r2SCAN meta-GGA predicts that monoclinic CuMg(SeO4)2 (P21/c, monoclinic) (T = 300 K) has a lattice thermal conductivity κ_L in the a direction of 4.2 W/(m K), a κ_L,b of 4.4 W/(m K) and a LTC along the c-axis of 4.9 W/(m K).

HSE06 + spin-orbit coupling gives hole carriers in hR6-calcium disilicide a S at carrier concentration 1e+18 cm⁻³ and T = 600 K of -21 uV/K, a S at carrier concentration 1e+19 cm⁻³ and T = 600 K of -21 uV/K and a S at carrier concentration 1e+20 cm⁻³ and T = 600 K of -21 uV/K.

GGA-PBEsol gives orthorhombic LaNiO3 (Imma, orthorhombic) (strained +2.25% in shear between [010] and [001]) a wavenumber of the lowest-lying optical phonon at the Brillouin zone centre (negative if imaginary) of 82.72 1/cm.

r2SCAN with HSE06 band edges gives a Li atom occupying a Zn lattice site in tetragonal CdZn4O5 (I-4m2, tetragonal) (4e position (0, 0, 0.2), grown under conditions most conducive to this defect) (remark: further charges may be stable) an E_f(q = +1, E_F = E_VBM) of 1.94 eV, an E_f(q = 0, E_F = E_VBM) of 1.72 eV and an E_f(q = -1, E_F = E_VBM) of 2.04 eV.

r2SCAN meta-GGA gives monoclinic SrBOF3 (P21/c, monoclinic) an elastic constant C46 of -5.1 GPa.

r2SCAN meta-GGA predicts that the (110) surface plane of monoclinic RbLiF2 (C2/c, monoclinic) (terminated by LiF over RbF) has a surface energy σ of 0.4 J/m^2.

HSE06 hybrid DFT gives monoclinic Cs2Rb3PuO6 (C2/m, monoclinic) a calculated direct band gap of 3.42 eV.

r2SCAN meta-GGA gives monoclinic Na2B5C2N3 (C2, monoclinic) a mass per unit volume of 2.10 g cm⁻³, a ΔE vs. competing phases of -1 meV/atom and an energy of cohesion of 6.02 eV/atom.

r2SCAN+U predicts that orthorhombic AgPdCrO4 (Imma, orthorhombic) has a conduction-band density-of-states effective mass of 3.3 m₀, an effective density of states in the conduction band at room temperature of 1.5e+20 cm⁻³, a ΔE to next CB (same spin) of 0.00 eV, a hole effective mass m_p* of 5.6 m₀, a hole density-of-states effective mass of 7.3 m₀ and an effective density of states at the valence band edge at room temperature of 5e+20 cm⁻³.

r2SCAN meta-GGA gives orthorhombic Nb12RuAu3 (Pmmm, orthorhombic) an imaginary part of the dielectric constant due to interband transitions at 3 eV of 16 and an imaginary part of the dielectric constant due to interband transitions at 5 eV of 9.9.

r2SCAN+rVV10 gives tetragonal TaNi2 (110)/W (111) [Im-3m] an ideal work of separation of 5.59 J/m^2, a minimum atom–atom distance between film and substrate of 2.30 Å and an interfacial contact potential of 0.637 eV.

r2SCAN+rVV10 with HSE06 band edges gives S on Sn's site in alpha-SnS (Pnma) (in the growth that favours it most) (remark: further charges may be stable) an E_f(q = +2, E_F = E_VBM) of 2.25 eV, an E_f(q = +1, E_F = E_VBM) of 2.42 eV, an E_f(q = 0, E_F = E_VBM) of 2.20 eV, an E_f(q = -1, E_F = E_VBM) of 2.75 eV and an E_f(q = -2, E_F = E_VBM) of 3.23 eV.

r2SCAN meta-GGA gives orthorhombic PuPd5 (Cmmm, orthorhombic) an unscreened Drude plasma frequency ħω_p of 3.70 eV, a smallest eigenvalue of the unscreened plasma frequency tensor of 3.28 eV, a lowest plasmon energy of 9.69 eV, a solar absorptance α_s (opaque) of 43 %, a VLT (10 nm film) of 23 % and a width of the energy range where the principal components of Re ε differ in sign of 0.00 eV.

DD-RSH-CAM predicts that a Sn atom occupying an In lattice site in tetragonal AgInGeTe4 (I-4, tetragonal) has a (+1/0) CTL above the VBM of 0.94 eV, a (+1/0) CTL below the CBM of 0.47 eV, a (0/-1) CTL above the VBM of 0.99 eV and a (0/-1) CTL below the CBM of 0.42 eV.

r2SCAN meta-GGA gives SrAuSi2 (P21/m) a 450 nm reflectance of 46 %, a 550 nm reflectance of 46 %, a 633 nm reflectance of 51 % and a 650 nm reflectance of 51 %.

HSE06@PBE gives a neutral Ar interstitial defect in trigonal SnPtS4 (P3m1, trigonal) (24-atom supercell) a calculated maximum gap around the Fermi energy of 0.918 eV and a calculated HOMO-LUMO energy gap ΔE_HL of 0.918 eV.

r2SCAN meta-GGA gives a neutral O vacancy in YCu2O4 (C2/c) (site 8f at 0.21 0.42 0.1, O-rich) a formation energy of the unrelaxed defect of 3.16 eV and a total magnetic moment change ΔM of 0.0 μB.

r2SCAN + spin-orbit coupling predicts that Li2SnS3 (C2/c) has a S_undoped(900 K) with DOS scattering of -810 uV/K.

r2SCAN meta-GGA gives tetragonal MgInAlO4 (P4122, tetragonal) a magnesium electric field gradient (V_zz) of -0.95 ×10²¹ V/m², an asymmetry parameter η of the Mg EFG tensor of 0.39, a size of the Mg NMR quadrupolar coupling C_Q of 4.56 MHz, a position of the highest-frequency peak in the magnesium NQR spectrum of 1.33 MHz, an indium electric field gradient (V_zz) of 3.19 ×10²¹ V/m² and an asymmetry parameter η of the In EFG tensor of 0.78.

r2SCAN+rVV10 gives cubic Fr2SiCl6 (Fm-3m, cubic) an average Bader volume per Fr atom of 39.4 Å^3, an average Bader volume per Si atom of 4.4 Å^3 and an average Bader volume per Cl atom of 30.4 Å^3.

HSE06 + spin-orbit coupling gives triclinic ZnGa2Te3S (P1, triclinic) a S_undoped(900 K) with DOS scattering of -832 uV/K.

HSE06 + spin-orbit coupling gives conduction-band electrons in hexagonal KMo3Se3 (P63/m, hexagonal) a S at carrier concentration 1e+18 cm⁻³ and T = 600 K of -3 uV/K, a S at carrier concentration 1e+19 cm⁻³ and T = 600 K of -4 uV/K, a S at carrier concentration 1e+20 cm⁻³ and T = 600 K of -7 uV/K and a S at carrier concentration 1e+21 cm⁻³ and T = 600 K of -35 uV/K.

r2SCAN meta-GGA predicts that rhombohedral UB2C (R-3m, rhombohedral) has a mean atomic volume of 11 Å3/atom.

r2SCAN+rVV10 gives C24H24MnN6O10 (P-1) a μ_0M of 0.097 T.